Computed values

Calculations on (HfO2)0.679(La2O3)0.212(SiO2)0.109 glass with r²SCAN+rVV10 (remark: a learned potential made the glass; this method failed its lab check; its conductivities tend to be low) yield a κAF(600 K) of 0.854 W/m·K.
With r²SCAN+rVV10, we obtain for (SiO2)0.726(Y2O3)0.172(Al2O3)0.102 glass (remark: a learned potential made the glass; this method failed its lab check; its conductivities tend to be low) a κAF(600 K) of 0.964 W/m·K.
Calculations on Sb53Te47 glass (at.%) with r²SCAN+rVV10 (remark: a learned potential made the glass; this method failed its lab check; its conductivities tend to be low) yield a κAF(600 K) of 0.164 W/m·K.
With r²SCAN+rVV10, we obtain for ZrO2–TiO2 glass (55 mol% ZrO2, 45 mol% TiO2) (remark: a learned potential made the glass; this method failed its lab check; its conductivities tend to be low) a κAF(600 K) of 1.29 W/m·K.
Calculations on In2O3–ZnO glass (39.9 mol% In2O3, 60.1 mol% ZnO) with r²SCAN+rVV10 (remark: a learned potential made the glass; this method failed its lab check; its conductivities tend to be low) yield a κAF(100 K) of 0.459 W/m·K, a κAF(150 K) of 0.594 W/m·K, a κAF(200 K) of 0.685 W/m·K, a κAF(250 K) of 0.747 W/m·K, a κAF(400 K) of 0.838 W/m·K and a κAF(500 K) of 0.864 W/m·K.
Calculations on C10H34Si56 glass (2.097 g/cm3) with r²SCAN+rVV10 (remark: a learned potential made the glass; the alloy has partly unmixed; this method failed its lab check; its conductivities tend to be low) yield a κAF(100 K) of 0.356 W/m·K, a κAF(150 K) of 0.458 W/m·K, a κAF(200 K) of 0.516 W/m·K, a κAF(250 K) of 0.552 W/m·K, a κAF(400 K) of 0.599 W/m·K and a κAF(500 K) of 0.612 W/m·K.
With r²SCAN+rVV10, we obtain for Sb11Te89 glass (at.%) (remark: a learned potential made the glass; this method failed its lab check; its conductivities tend to be low) a κAF(600 K) of 0.161 W/m·K.
With r²SCAN+rVV10, we obtain for amorphous Ge30S40Se30 (remark: a learned potential made the glass; this method failed its lab check; its conductivities tend to be low) a κAF(100 K) of 0.139 W/m·K, a κAF(150 K) of 0.152 W/m·K, a κAF(200 K) of 0.159 W/m·K, a κAF(250 K) of 0.163 W/m·K, a κAF(400 K) of 0.168 W/m·K and a κAF(500 K) of 0.169 W/m·K.
With r²SCAN+rVV10, we obtain for C15H8Si77 glass (2.190 g/cm3) (remark: a learned potential made the glass; this method failed its lab check; its conductivities tend to be low) a κAF(100 K) of 0.380 W/m·K, a κAF(150 K) of 0.509 W/m·K, a κAF(200 K) of 0.584 W/m·K, a κAF(250 K) of 0.629 W/m·K, a κAF(400 K) of 0.689 W/m·K and a κAF(500 K) of 0.705 W/m·K.
Calculations on SiO2–BaO glass (95 mol% SiO2, 5 mol% BaO) with r²SCAN+rVV10 (remark: a learned potential made the glass; this method failed its lab check; its conductivities tend to be low) yield a κAF(600 K) of 1.11 W/m·K.
Calculations on amorphous Si60Ca40 oxide with r²SCAN+rVV10 (remark: a learned potential made the glass; this method failed its lab check; its conductivities tend to be low) yield a κAF(100 K) of 0.451 W/m·K, a κAF(150 K) of 0.607 W/m·K, a κAF(200 K) of 0.707 W/m·K, a κAF(250 K) of 0.776 W/m·K, a κAF(400 K) of 0.893 W/m·K and a κAF(500 K) of 0.934 W/m·K.
Calculations on Ge24Te40Se36 glass (at.%) with r²SCAN+rVV10 (remark: a learned potential made the glass; this method failed its lab check; its conductivities tend to be low) yield a κAF(100 K) of 0.114 W/m·K, a κAF(150 K) of 0.118 W/m·K, a κAF(200 K) of 0.120 W/m·K, a κAF(250 K) of 0.121 W/m·K, a κAF(400 K) of 0.123 W/m·K and a κAF(500 K) of 0.123 W/m·K.